DFT results

crystal, space group, theory, change of the mean refractive index with pressure [10⁻³ per GPa], largest stress-optic coefficient [per TPa], largest acousto-optic figure of merit for longitudinal sound [10⁻¹⁵ s³/kg], largest Brillouin figure n⁷p²/ρv [10⁻⁹ m² s/kg]
HgV2O6, Cmce, r2SCAN+D4, 42.03, 35.4, 116.20, 1526.2